1. rutile-type OsO2, 189Os Mössbauer spectroscopy: r²SCAN Os Mössbauer isomer shift with respect to the ¹⁸⁹Ir source 0.84 mm/s